Calculated properties

According to PBEsol+DMFT, VPt5 (Cmmm, no. 65) (on the lattice of TiPt5) has an electronic heat capacity coefficient γ of 30.090 mJ/(mol K²).
According to first-order quasi-harmonic phonons in HSE06 (with r²SCAN's k-mesh correction), LaDyO3 (P3m1) has a mean linear thermal expansion at 300 K by HSE06 of 12.3 10⁻⁶/K, a mean linear thermal expansion from 300 to 1000 K by HSE06 of 13.3 10⁻⁶/K, a mean Grüneisen parameter at 300 K by HSE06 of 1.96, a thermal pressure coefficient at 300 K by HSE06 of 4.56 MPa/K, a Reuss bulk modulus at 300 K by HSE06 of 120.3 GPa and a heat capacity at constant pressure at 300 K by HSE06 of 107.5 J/(mol K).
According to PBEsol+DMFT, Pt5Co2Sn (I4/mmm) has an electronic heat capacity coefficient γ of 171.44 mJ/(mol K²).
According to r²SCAN, Ba3LaHf2O9 (P-3m1, no. 164) has an energy above hull of 118 meV/atom, a cohesive energy of 6.55 eV/atom, a states at Fermi level of 0.61 per eV per atom, an unenhanced Sommerfeld coefficient of 21.8 mJ/(mol K²), a density of 7.17 g/cm³ and a formation energy with spin-orbit coupling of -3.331 eV/atom.